First-principles data

Crystal & Symmetry & Case & Method & Remark & Formation enthalpy [eV] \\
\hline
BaGe$_{6}$ & P2$_{1}$/m, #11 & neutral V$_{\mathrm{Ge}}$ center (site 2 of 3), 28-atom cell, Ba-rich & PET-OMat-S (machine-learned potential) & - & 0.47 \\
YZnGa$_{2}$ & P4/mmm, #123 & neutral V$_{\mathrm{Zn}}$ center, 32-atom cell, from the pure elements & DFT-HSE06 & doubtful: it includes the strain energy of another functional's geometry & 1.13 \\
ordered Zr$_{0.5}$Ti$_{0.5}$N & I4$_{1}$/amd, #141 & neutral V$_{\mathrm{N}}$ center, 32-atom cell, from the pure elements & PET-OMAD-S (machine-learned potential) & - & 2.93 \\
TiTa3C4 & Pm-3m & neutral Ta vacancy, Ta-rich & DFT-r2SCAN & - & 4.67 \\
Ba$_{3}$Au$_{4}$Ga$_{4}$ & Immm, #71 & neutral V$_{\mathrm{Ga}}$ center, Ga-rich & DFT-r2SCAN & - & 0.52 \\
VCuAl & I4mm, #107 & neutral v$_{\mathrm{V}}$ center, 27-atom cell, from the pure elements & DFT-r2SCAN & - & 1.85 \\
Ca$_{2}$RhPt$_{3}$Sn$_{4}$ & P$\bar{4}$m2, #115 & neutral V$_{\mathrm{Ca}}$ center, 30-atom cell, from the pure elements & DFT-HSE06 & doubtful: it includes the strain energy of another functional's geometry & 3.24 \\
Fe14CoSi & Cmmm & neutral Si-on-Fe antisite (site 3 of 6), 32-atom cell, from the pure elements & DFT-PBEsol & - & -1.34 \\
ZrWO$_{4}$ & I4$_{1}$/amd, #141 & neutral Zr$_{\mathrm{i}}$ center, 24-atom cell, from the pure elements & DFT-PBEsol & doubtful: a label or description may not fit the structure that was computed & -0.05 \\
Fe$_{3}$PtNi$_{8}$ & P2/m, #10 & neutral V$_{\mathrm{Ni}}$ center (site 1 of 5), 24-atom cell, from the pure elements & DFT-PBEsol & - & 1.93 \\
Ag$_{7}$Cu$_{2}$ & C2/m, #12 & neutral V$_{\mathrm{Ag}}$ center (site 3 of 4), 36-atom cell, Cu-rich & DFT-r2SCAN & - & 1.02 \\
AgMo$_{6}$S$_{8}$ Chevrel phase & - & neutral V$_{\mathrm{S}}$ center, site 6c at 0 0 0.22, S-rich & DFT-r2SCAN & ends as Ag on S's site beside a vacancy of Ag & 2.86 \\
PrNiIn$_{4}$ & Cmcm, #63 & neutral V$_{\mathrm{Ni}}$ center, Ni-rich & DFT-r2SCAN & - & 0.63 \\
SnGe$_{8}$Si$_{3}$ & Pmm2, #25 & neutral V$_{\mathrm{Ge}}$ center (site 6 of 8), 24-atom cell, from the pure elements & DFT-r2SCAN & - & 1.93 \\
CoI$_{3}$ & C2/m, #12 & neutral V$_{\mathrm{I}}$ center (site 1 of 2), 32-atom cell, I-rich & PET-OMat-S (machine-learned potential) & doubtful: it includes the strain energy of another functional's geometry & 1.25 \\
Na$_{2}$LiIrCl$_{6}$ & R3, #146 & neutral H$_{\mathrm{i}}$ center, 40-atom cell, from the pure elements & DFT-PBEsol & - & 1.03 \\
BaTm$_{2}$O$_{4}$ & Pnma, #62 & neutral V$_{\mathrm{Ba}}$ center, Ba-rich & DFT-r2SCAN & - & 7.73 \\
YScAg4 & Cmmm & neutral Sc-on-Ag antisite (next to 5 Ag, 3 Sc and 2 Y), 36-atom cell, from the pure elements & PET-OMAD-S (machine-learned potential) & - & 1.09 \\
LaTa$_{2}$Ir$_{2}$ & I4/mmm, #139 & neutral La$_{\mathrm{Ta}}$ center, 25-atom cell, from the pure elements & optB88-vdW & doubtful: it includes the strain energy of another functional's geometry & 1.60 \\
CaYPS & Pmmn, #59 & neutral V$_{\mathrm{S}}$ center, S-rich & DFT-r2SCAN & - & 4.84 \\
Zr$_{5}$Sn$_{3}$S & P6$_{3}$/mcm, #193 & neutral Zr$_{\mathrm{Sn}}$ center, 36-atom cell, from the pure elements & DFT-PBEsol & - & 2.51 \\
ScPdZn$_{4}$ & F$\bar{4}$3m, #216 & neutral V$_{\mathrm{Sc}}$ center, 24-atom cell, from the pure elements & DFT-PBEsol & - & 1.22 \\
Nb$_{4}$WCr$_{3}$N$_{4}$ & P4mm, #99 & neutral V$_{\mathrm{Cr}}$ center (site 3 of 3), 48-atom cell, from the pure elements & DFT-HSE06 & doubtful: it includes the strain energy of another functional's geometry & 2.32 \\
Zn4Se3S & R3m & neutral Se vacancy, site 3a at 0 0 0.56, Se-rich & DFT-r2SCAN & - & 3.77 \\
B2S2O9 & C2 & neutral B vacancy, B-rich & r2SCAN+rVV10 & - & 10.02 \\
In7As5Sb2 & I-4m2 & neutral As-on-Sb antisite, 28-atom cell, from the pure elements & MS0 & doubtful: it includes the strain energy of another functional's geometry & -0.33 \\
Y$_{6}$RuRh$_{5}$ & Cmmm, #65 & neutral Y$_{\mathrm{Rh}}$ center (site 1 of 3), 36-atom cell, from the pure elements & r2SCAN+SOC & doubtful: it includes the strain energy of another functional's geometry & 3.06 \\
Ga$_{2}$Al$_{2}$TeSe$_{3}$ & P3m1, #156 & neutral V$_{\mathrm{Se}}$ center (site 2 of 6), 48-atom cell, from the pure elements & PBEsol+D3(BJ) & doubtful: it includes the strain energy of another functional's geometry & 3.13 \\
Sc$_{2}$V$_{2}$Ge$_{2}$N & I4/mmm, #139 & neutral v$_{\mathrm{Ge}}$ center, 35-atom cell, from the pure elements & DFT-PBEsol & - & 2.33 \\
MgCdSn$_{4}$O$_{6}$ & Cm, #8 & neutral V$_{\mathrm{O}}$ center (next to 1 Cd, 1 Mg and 2 Sn), 36-atom cell, from the pure elements & r2SCAN+D3(BJ) & - & 4.31 \\
MnCo3Ga4 & P4/mmm & neutral Mn vacancy, Mn-rich & DFT-r2SCAN & - & 0.38 \\
Ba4Zr3O10 & I4/mmm & neutral O vacancy, site 4e at 0 0 0.21, O-rich & DFT-r2SCAN & - & 6.66 \\